HSE06 with spin–orbit coupling run on C5H8LiNO4 [P1], electron carriers (remark: The electrons are so heavy that they may hop rather than move in bands, which the calculation assumes) finished: Seebeck coefficient S at T = 900 K and doping concentration 1e+18 cm⁻³ = -783 uV/K, Seebeck coefficient S at T = 900 K and doping concentration 1e+19 cm⁻³ = -585 uV/K, Seebeck coefficient S at T = 900 K and doping concentration 1e+20 cm⁻³ = -387 uV/K, Seebeck coefficient S at T = 900 K and doping concentration 1e+21 cm⁻³ = -188 uV/K
HSE06 with spin–orbit coupling run on Sr4Nb2O9 [P63/m], electrons finished: Seebeck coefficient S at T = 900 K and doping concentration 1e+18 cm⁻³ = -749 uV/K, Seebeck coefficient S at T = 900 K and doping concentration 1e+19 cm⁻³ = -550 uV/K, Seebeck coefficient S at T = 900 K and doping concentration 1e+20 cm⁻³ = -353 uV/K, Seebeck coefficient S at T = 900 K and doping concentration 1e+21 cm⁻³ = -159 uV/K
r²SCAN with spin–orbit coupling run on LiBa2Si3 [Fddd], positive charge carriers (holes) (remark: The undoped crystal's own electrons and holes change the coefficient by 10 μV/K or more up to 10¹⁹ per cm³ at 300 K, up to 10²⁰ at 600 K and up to 10²¹ at 900 K, and the second set's often at heavier doping and lower temperature too. Those values, of which some even have their sign reversed, hang on the gap, and on giving electrons and holes the same relaxation time. r2SCAN usually makes a gap too narrow. HSE06 gives these bands a gap of 0.34 eV) finished: Seebeck coefficient S at T = 900 K and doping concentration 1e+18 cm⁻³ = -69 uV/K, Seebeck coefficient S at T = 900 K and doping concentration 1e+19 cm⁻³ = -62 uV/K, Seebeck coefficient S at T = 900 K and doping concentration 1e+20 cm⁻³ = 15 uV/K, Seebeck coefficient S at T = 900 K and doping concentration 1e+21 cm⁻³ = 110 uV/K
HSE06 with spin–orbit coupling run on CaBi2Ta2O9 [Cmc2_1], positive charge carriers (holes) finished: Seebeck coefficient S at T = 900 K and doping concentration 1e+18 cm⁻³ = 843 uV/K, Seebeck coefficient S at T = 900 K and doping concentration 1e+19 cm⁻³ = 645 uV/K, Seebeck coefficient S at T = 900 K and doping concentration 1e+20 cm⁻³ = 447 uV/K, Seebeck coefficient S at T = 900 K and doping concentration 1e+21 cm⁻³ = 249 uV/K
HSE06 with spin–orbit coupling run on La4Te3S4 [C2/m], holes finished: Seebeck coefficient S at T = 900 K and doping concentration 1e+18 cm⁻³ = 722 uV/K, Seebeck coefficient S at T = 900 K and doping concentration 1e+19 cm⁻³ = 524 uV/K, Seebeck coefficient S at T = 900 K and doping concentration 1e+20 cm⁻³ = 326 uV/K, Seebeck coefficient S at T = 900 K and doping concentration 1e+21 cm⁻³ = 128 uV/K
r²SCAN with spin–orbit coupling run on Sb3AsTe6 [P21/m], electrons (remark: The undoped crystal's own electrons and holes change the coefficient by 10 μV/K or more up to 10¹⁸ per cm³ at 300 K, up to 10¹⁹ at 600 K and up to 10²⁰ at 900 K, and the second set's often at heavier doping and lower temperature too. Those values hang on the gap, and on giving electrons and holes the same relaxation time. r2SCAN usually makes a gap too narrow. HSE06 gives these bands a gap of 0.28 eV) finished: Seebeck coefficient S at T = 900 K and doping concentration 1e+18 cm⁻³ = -91 uV/K, Seebeck coefficient S at T = 900 K and doping concentration 1e+19 cm⁻³ = -100 uV/K, Seebeck coefficient S at T = 900 K and doping concentration 1e+20 cm⁻³ = -134 uV/K, Seebeck coefficient S at T = 900 K and doping concentration 1e+21 cm⁻³ = -61 uV/K
r²SCAN with spin–orbit coupling run on PtSiS [Pca21], holes finished: Seebeck coefficient S at T = 900 K and doping concentration 1e+18 cm⁻³ = 739 uV/K, Seebeck coefficient S at T = 900 K and doping concentration 1e+19 cm⁻³ = 542 uV/K, Seebeck coefficient S at T = 900 K and doping concentration 1e+20 cm⁻³ = 346 uV/K, Seebeck coefficient S at T = 900 K and doping concentration 1e+21 cm⁻³ = 164 uV/K
r²SCAN with spin–orbit coupling run on CuMg14AlO16 [Pmmm], positive charge carriers (holes) (remark: The undoped crystal's own electrons and holes change the coefficient by 10 μV/K or more up to 10¹⁸ per cm³ at 900 K, and the second set's often at heavier doping and lower temperature too. Those values hang on the gap, and on giving electrons and holes the same relaxation time. r2SCAN usually makes a gap too narrow. HSE06 gives these bands a gap of 2.64 eV) finished: Seebeck coefficient S at T = 900 K and doping concentration 1e+18 cm⁻³ = 661 uV/K, Seebeck coefficient S at T = 900 K and doping concentration 1e+19 cm⁻³ = 548 uV/K, Seebeck coefficient S at T = 900 K and doping concentration 1e+20 cm⁻³ = 350 uV/K, Seebeck coefficient S at T = 900 K and doping concentration 1e+21 cm⁻³ = 141 uV/K